Computed values

1. Fe5Si3 (Cmmm), (221)-oriented surface: DFT (r2SCAN) surface energy γ 1.97 J/m²
2. TlCoTe2 (P-3m1), (0001)-oriented surface: DFT (r2SCAN) surface energy γ 0.21 J/m²
3. β-NaFeO2-type CdGeN2, (010)-oriented surface, terminated by N over CdGe: DFT (r2SCAN) surface energy γ 1.70 J/m²
4. CrB-type HfAl, (111)-oriented surface: DFT (r2SCAN) surface energy γ 1.85 J/m²
5. Zr5Sb3S (P63/mcm), (0001)-oriented surface, terminated by half a plane of Zr2S over Zr3Sb3: DFT (r2SCAN) surface energy γ 1.16 J/m²
6. cubic perovskite SrNiO3, (100)-oriented surface: DFT (r2SCAN) surface energy γ 0.99 J/m²
7. V7W2Mo2 (C2/m), (001)-oriented surface, slab thickness = 11.4 Å: DFT (PBEsol) surface energy γ 3.20 J/m²
8. TaNb2SnC2 (P63/mmc), (0001)-oriented surface: DFT (r2SCAN) surface energy γ 1.40 J/m²
9. C3H5LiO4 (P21/c), (010) surface, ending in H over O: r2SCAN+rVV10 surface energy γ 0.33 J/m²
10. Mg3Au2Zn (P-3m1), (10-13) surface: DFT (r2SCAN) surface energy γ 0.91 J/m²
11. Sr2NI (R-3m), (10-17) surface: DFT (r2SCAN) surface energy γ 0.38 J/m²
12. ThRuSi3 (I4mm), (100)-oriented surface, slab thickness = 6.3 Å: r2SCAN+SOC surface energy γ 1.53 J/m²
13. TiRu4Ge3 (I4/mmm), (100)-oriented surface, slab thickness = 10.6 Å: DFT (r2SCAN) surface energy γ 1.62 J/m²
14. GdRu2Ge2 (I4/mmm), (001)-oriented surface, terminated by half a plane of Gd over Ge: DFT (r2SCAN) surface energy γ 1.24 J/m²
15. ScGa2 (Cmmm), (110)-oriented surface, terminated by half a plane of Ga over Ga and Sc: DFT (r2SCAN) surface energy γ 1.35 J/m²
16. WMoC2 (Imm2), (100) surface, 7.2 Å film: DFT (r2SCAN) surface energy γ 3.78 J/m²
17. BaSm2CoO5 (Immm), (100)-oriented surface, terminated by BaSm2CoO5 over BaSm2CoO5: r2SCAN+U surface energy γ 1.32 J/m²
18. LaPd2Sb2 (P4/nmm), (102)-oriented surface: DFT (r2SCAN) surface energy γ 0.86 J/m²
19. Ti2CuSi2 (P4/mbm), (310) surface: DFT (r2SCAN) surface energy γ 1.88 J/m²
20. La4ThSb5 (I4/m), (100)-oriented surface: DFT (r2SCAN) surface energy γ 0.77 J/m²
21. Lu2Sc4SiS5 (Cmcm), (310)-oriented surface: DFT (r2SCAN) surface energy γ 1.00 J/m²
22. Y6BSe3S2 (C2/m), (10-1) surface, ending in Y over Y4BSe3S2: DFT (r2SCAN) surface energy γ 0.75 J/m²
23. Ga3Al4SbAs6 (Imm2), (100)-oriented surface: DFT (r2SCAN) surface energy γ 0.74 J/m²
24. BiZr2O2 (I4/mmm), (103)-oriented surface: DFT (r2SCAN) surface energy γ 0.94 J/m²